| crystal | space group | theory | remark | result |
|---|---|---|---|---|
| Zn2AlNO2 | Cmc21 | PBEsol+D3(BJ) | - | unit cell volume (24 atoms) 266.6 Å³ |
| Na3GaI4 | I4/mmm | r2SCAN | - | unit cell volume (16 atoms) 550.3 Å³; volume per atom 34.39 Å³ |
| tetragonal Cd2AsI | I-42d | SevenNet-0 (machine-learned potential) | - | cell volume V (16 atoms) 569.4 Å³ |
| trigonal GaInN2 | P3m1 | PBEsol | - | unit cell volume 107.2 Å³; number of atoms in the cell 8 |
| spinel Mn2TiO4 | Fd-3m | rigid-ion Morse (force field) | not the ground state | unit cell volume (56 atoms) 658.5 Å³ |
| trigonal Rb3ScTa2O8 | P-3m1 | r2SCAN | - | unit cell volume 247.8 Å³; number of formula units Z 1; volume per atom 17.70 Å³ |
| monoclinic Sc3MoN5 | P2/m | r2SCAN | - | volume of the conventional unit cell 877.0 Å³; number of formula units Z 8 |
| C15 HfZn2 | - | PBE | - | cell volume 390.4 Å³; number of formula units Z 8 |
| tetragonal RbNaPo | P4/nmm | PBEsol | - | cell volume 233.0 Å³; number of formula units Z 2; volume per atom 38.83 Å³ |
| tetragonal WMo2 | I4/mmm | PET-MAD-S 1.6 (machine-learned potential) | - | cell volume 95.26 Å³; number of atoms in the cell 6 |
| tetragonal SrCaZrTiO6 | I-4 | MACE-MPA-0 (machine-learned potential) | - | volume of the unit cell 258.5 Å³; number of formula units Z 2 |
| orthorhombic SrSb3O7 | Pnma | r2SCAN | - | unit cell volume 702.7 Å³; number of atoms in the cell 44 |
| NbV5Hg2 | P-4m2 | r2SCAN | - | volume of the conventional unit cell 129.3 Å³; number of atoms in the cell 8 |
| rhombohedral Ni5Al2 | R-3m | EAM (force field) | - | cell volume V (hexagonal axes, 21 atoms) 261.1 Å³; volume per atom 12.43 Å³ |
| hexagonal Y3Rh9Sn3As2 | P-62m | r2SCAN | - | unit cell volume (17 atoms) 293.8 Å³ |
| orthorhombic Sr2Pd2Al | Fdd2 | PBE | - | unit-cell volume (40 atoms) 1005 Å³ |
| cubic BaCuGaH6 | F-43m | PBEsol | - | cell volume 408.4 Å³; number of formula units Z 4 |
| hexagonal Hf2CP | P63/mmc | r2SCAN | - | unit cell volume 121.3 Å³; number of formula units Z 2 |
| Ga3B3As2Sb4 | Cm | PBEsol | - | cell volume 505.6 Å³; number of formula units Z 2; volume per atom 21.07 Å³ |
| NaAu2 | Fd-3m | PBEsol | - | volume of the unit cell 474.1 Å³; number of atoms in the cell 24 |
| Ga4P2AsSb | R3m | PET-OMat-S (machine-learned potential) | - | conventional cell volume (hexagonal axes) 570.5 Å³; number of formula units Z 3; volume per atom 23.77 Å³ |
| L10-ordered iron platinum | - | PBE | - | unit cell volume (Z = 1) 28.12 Å³; volume per atom 14.06 Å³ |
| monoclinic InGa5Se6 | Cm | PET-OMat-S+D3(BJ) (machine-learned potential) | - | cell volume (Z = 2) 608.1 Å³ |
| monoclinic Y2GaSi | P21/m | r2SCAN+rVV10 | - | cell volume 180.7 Å³; number of atoms in the cell 8; volume per atom 22.59 Å³ |